{"formula": "BeCu2I4", "sg": "I-42m", "xc": "HSE06", "unit cell volume [Å³]": 427.6, "number of atoms in the cell": 14}